DFT results

Th2MoO4(AsO4)2 [C2/c] by DFT (r2SCAN) => magnetic moment 0.00 μB per formula unit
C14 Laves phase NbFe2 by WC => magnetic moment 2.01 μB per formula unit
MnNiAl [P63/mmc] by DFT-LDA => magnetic moment 3.14 μB per formula unit
Ta4CrMn3 [P4/mmm] by rMS-RPBEl => magnetic moment 0.55 μB per formula unit
Mn5Fe2Ni3 [P4/mmm] by AM05 (remark: another spin order may be lower) => magnetic moment 18.83 μB per formula unit
MnFe2Pd [I4/mmm] by DFT (r2SCAN) (remark: not the ground state) => magnetic moment 9.93 μB per formula unit
Ag2MgGeTe4 [I-42m] by r²SCAN+rVV10 => magnetic moment 0.00 μB per formula unit
Fe2Co3Pt [P-1] by DFT (r2SCAN) => magnetic moment 11.85 μB per formula unit
Er8Os5Cu3 [P4/mmm] by DFT (r2SCAN) (remark: 4f moments left out) => magnetic moment 0.00 μB per formula unit
ZnTeO4 [I41md] by r²SCAN+rVV10 => magnetic moment 0.00 μB per formula unit
RbCu2Cl3 [Cmcm] by r²SCAN+rVV10 => magnetic moment 0.00 μB per formula unit
Ge16HF31 [P1] by r²SCAN+D4 => magnetic moment 0.00 μB per formula unit
Cs3CoO3I [P2_1/m] by r²SCAN+U+rVV10 => magnetic moment 0.00 μB per formula unit
La3MnN5 [I4/mcm] by r²SCAN+rVV10 => magnetic moment 1.00 μB per formula unit
Ge3Te2Se [P31m] by r²SCAN+D4 => magnetic moment 0.00 μB per formula unit
La5Sb [Cmmm] by DFT (r2SCAN) => magnetic moment 0.22 μB per formula unit
CaIrO3 [Cmcm] by MS2 (remark: other calculations of this phase find no net moment) => magnetic moment 0.98 μB per formula unit
MnFeNi [I4mm] by DFT (r2SCAN) => magnetic moment 0.00 μB per formula unit
rutile IrO2 by DFT (r2SCAN) => magnetic moment 0.00 μB per formula unit
InZrSbO6 [P321] by r²SCAN+rVV10 => magnetic moment 0.00 μB per formula unit
ThAuGe [P6_3/mmc] by DFT (r2SCAN) => magnetic moment 0.00 μB per formula unit
FePbGe [P4/mbm] by rSCAN (remark: another spin order may be lower) => magnetic moment 2.53 μB per formula unit
LiSi [I41/a] by DFT (r2SCAN) => magnetic moment 0.00 μB per formula unit
BiGa2O5 [C2/c] by r²SCAN+rVV10 => magnetic moment 0.00 μB per formula unit